| Compound | Symmetry | Functional | Result |
|---|---|---|---|
| rhombohedral Ni₃Sn₂As₂ | R-3m, #166 | r2SCAN meta-GGA | nickel electric field gradient (V_zz) 1.37 ×10²¹ V/m²; EFG asymmetry parameter η at the Ni site 0.55; absolute value of the nuclear quadrupole coupling constant of nickel 5.36 MHz; max. NQR freq. (Ni) 2.81 MHz; arsenic electric field gradient (V_zz) -15.0 ×10²¹ V/m²; EFG asymmetry parameter η at the As site 0.00 |
| tetragonal LaIr₂Si₂N | I4/mmm, #139 | r2SCAN meta-GGA | lanthanum electric field gradient (V_zz) -8.02 ×10²¹ V/m²; EFG asymmetry parameter η at the La site 0.00; absolute value of the nuclear quadrupole coupling constant of lanthanum 40.0 MHz; max. NQR freq. (La) 8.56 MHz; silicon electric field gradient (V_zz) -0.68 ×10²¹ V/m²; EFG asymmetry parameter η at the Si site 0.00 |